DFT results

bcc vanadium by MACE-MPA-0 (machine-learned potential) -> volume of the unit cell 26.45 Å³, number of atoms in the cell 2